Calculated properties

Crystal & Symmetry & Theory & Linear pressure coefficient of Eg [meV/GPa] & Computed band gap volume deformation potential [eV] & Computed derivative of the smallest direct gap with respect to ln V [eV] & B [GPa] \\
\hline
ReP3 & Pnma & r²SCAN & 1.8 & -0.32 & -0.32 & 178 \\